First-principles data

Compound  Space group  Case  Functional  Mean electron mass [electron masses]
CaOF  C2/m  (001)-plane biaxial strain: +3.6%, cell clamped out of plane  HSE06 hybrid DFT  0.89
FrPb(CO3)F  P-6m2  -  r2SCAN meta-GGA  0.57